Ga15Sn8IrO32 (P1, #1), (010) slab
functional: r²SCAN
remark: may be polar
E_surf: 0.76 J/m2

Ti2TcFe (P4/mmm, #123), (110) slab
functional: r²SCAN
E_surf: 2.46 J/m2

Cu2Hg3Ga2S2Cl6 (C2/c), (010) surface
functional: r²SCAN
E_surf: 0.10 J/m2

SrSi4O9 (P321), (11-21) surface
functional: r²SCAN
E_surf: 1.11 J/m2

Mg6GeO8 (Fm-3m, #225), (210) slab
functional: r²SCAN
E_surf: 1.73 J/m2

W3B2 (Cmmm, #65), (131) slab
functional: r²SCAN
E_surf: 3.20 J/m2

Sc5S6 (C2/m, #12), (10-1) slab
functional: r²SCAN
E_surf: 0.62 J/m2

Ag2MgSiTe4 (I-42m, #121), (001) slab
functional: r²SCAN+rVV10
remark: may be polar
E_surf: 0.87 J/m2